Simulation summary

SnTaS$_{2}$ [P6$_{3}$/mmc]
functional: r²SCAN+rVV10
cell volume V: 166.0 Å³
number of formula units Z: 2
volume per atom: 20.75 Å³

LuGe$_{2}$NbO$_{8}$ [I$\bar{4}$]
functional: HSE06
cell volume V: 249.2 Å³
number of atoms in the cell: 24

Ga4Sb3N [P-43m]
functional: PET-OMat-S (machine-learned potential)
cell volume V (Z = 1): 195.0 Å³
volume per atom: 24.37 Å³

Cs$_{6}$ZnSnSe$_{6}$ [Cm]
functional: PBE
cell volume V (Z = 2): 1184 Å³
volume per atom: 42.30 Å³

NbCo$_{2}$Ni [R$\bar{3}$m]
functional: SevenNet-l3i5 (machine-learned potential)
cell volume V (hexagonal axes, Z = 9): 436.1 Å³

BeThF$_{6}$ [Fm$\bar{3}$m]
functional: r2SCAN
cell volume V (32 atoms): 506.6 Å³

Ca$_{2}$CdSb$_{2}$ [Pnma]
functional: r²SCAN+rVV10
cell volume V: 585.6 Å³
number of atoms in the cell: 20

LiBaSbS3 [Pbam]
functional: r2SCAN
cell volume V: 1282 Å³
number of formula units Z: 8

ZrAg$_{2}$Zn [Fm$\bar{3}$m]
functional: r2SCAN
cell volume V (Z = 4): 281.9 Å³
volume per atom: 17.62 Å³

B19 CdAu [Pmma]
functional: PET-OMat-S (machine-learned potential)
cell volume V (Z = 2): 77.67 Å³
volume per atom: 19.42 Å³

Rb$_{4}$GeSiSe$_{6}$ [Cm]
functional: r²SCAN+rVV10
cell volume V: 794.6 Å³
number of formula units Z: 2
volume per atom: 33.11 Å³

BiSeI [P2$_{1}$/m]
functional: r²SCAN+D4
cell volume V: 218.7 Å³
number of atoms in the cell: 6
volume per atom: 36.46 Å³

Ca$_{2}$As$_{3}$PN$_{8}$ [P1]
functional: BEEF-vdW
cell volume V: 194.2 Å³
number of formula units Z: 1
volume per atom: 13.87 Å³

HfNi$_{7}$ [P$\bar{6}$m2]
functional: MACE-MPA-0 (machine-learned potential)
cell volume V (Z = 1): 95.42 Å³

PbTe [P6$_{3}$/mmc]
functional: r2SCAN
cell volume V: 420.8 Å³
number of atoms in the cell: 12

Ta$_{3}$Sb$_{4}$ [C2/m]
functional: r²SCAN+rVV10
cell volume V: 926.5 Å³
number of atoms in the cell: 42

Nb2Cr3Mo [R-3m]
functional: r²SCAN+rVV10
cell volume V (hexagonal axes, 18 atoms): 261.4 Å³
volume per atom: 14.52 Å³

HgAgBr$_{2}$ [R3m]
functional: PET-MAD-S 1.6 (machine-learned potential)
remark: doubtful: it relaxed to a cell whose proportions differ from the given one's by over 8%
cell volume V (hexagonal axes): 397.7 Å³
number of formula units Z: 3

MgAg$_{2}$Al [Fm$\bar{3}$m]
functional: PET-OMAD-S (machine-learned potential)
cell volume V (Z = 4): 266.4 Å³

cubic hafnium gold nitride Hf3AuN [No. 221]
functional: vdW-DF-C09
cell volume V (Z = 1): 82.96 Å³

RbV(SO4)2 [P-3]
functional: r²SCAN+U
cell volume V (Z = 1): 170.6 Å³

Zr4RuOs3Fe4Sn4 [P-43m]
functional: PET-OMat-S (machine-learned potential)
cell volume V: 260.2 Å³
number of atoms in the cell: 16
volume per atom: 16.26 Å³

Ag4SiGeSe2Te4 [Cm]
functional: PET-MAD-S 1.6 (machine-learned potential)
cell volume V (24 atoms): 693.6 Å³
volume per atom: 28.90 Å³

HfTa$_{2}$C$_{2}$ [R$\bar{3}$m]
functional: PBEsol
cell volume V (hexagonal axes, Z = 3): 195.6 Å³